PBEsol+SOC predicts that hexagonal Pt2Sn3 (P6_3/mmc) has a resistivity at 300 K (a) of 14 μΩ cm and a resistivity at 300 K (c) of 47 μΩ cm.
DFT-r2SCAN predicts that orthorhombic La3Ni4Si4 (Immm) has a resistivity at 300 K (a) of 59 μΩ cm, a resistivity at 300 K (b) of 71 μΩ cm and a resistivity at 300 K (c) of 86 μΩ cm.
DFT-r2SCAN gives orthorhombic MgPd2 (Pnma) a resistivity at 300 K (a) of 4.1 μΩ cm, a resistivity at 300 K (b) of 7.4 μΩ cm and a resistivity at 300 K (c) of 4.2 μΩ cm.
DFT-r2SCAN predicts that orthorhombic HfGe2 (Cmcm) has a resistivity at 300 K (a) of 20 μΩ cm, a resistivity at 300 K (b) of 65 μΩ cm and a resistivity at 300 K (c) of 19 μΩ cm. As measured, it has a resistivity of 58.7 μΩ cm.
DFT-r2SCAN predicts that YNiAl4Ge2 (R-3m) has a resistivity at 300 K (a) of 13 μΩ cm and a resistivity at 300 K (c) of 25 μΩ cm.
DFT-r2SCAN predicts that V2C (P-3m1) has a resistivity at 300 K (a) of 26 μΩ cm and a resistivity at 300 K (c) of 21 μΩ cm.
DFT-r2SCAN predicts that Sc2CoAl4Si2 (I4/mmm) has a resistivity at 300 K (a) of 16 μΩ cm and a resistivity at 300 K (c) of 45 μΩ cm.
DFT-r2SCAN gives orthorhombic Ca2NiPdZn (Imm2) a resistivity at 300 K (a) of 7.9 μΩ cm, a resistivity at 300 K (b) of 15 μΩ cm and a resistivity at 300 K (c) of 14 μΩ cm.
DFT-r2SCAN predicts that B19 MoIr has a resistivity at 300 K (a) of 11 μΩ cm, a resistivity at 300 K (b) of 12 μΩ cm and a resistivity at 300 K (c) of 12 μΩ cm.
DFT-r2SCAN gives tetragonal TaB2 (I4_1/amd) a resistivity at 300 K (a) of 8.9 μΩ cm and a resistivity at 300 K (c) of 9.8 μΩ cm. Experimentally, TaB2 (P6/mmm) has a resistivity of 14 μΩ cm (298 K, probably sintered sample) and a resistivity of 33 μΩ cm (298 K).